Computed values

LiAgRhF5 [C2/c]
functional: r2SCAN shifted to the HSE06 gap
n(589 nm) for E ⊥ bc: 1.69
refractive index along the b axis at 589 nm: 1.70
RI at 589 nm (along c): 1.78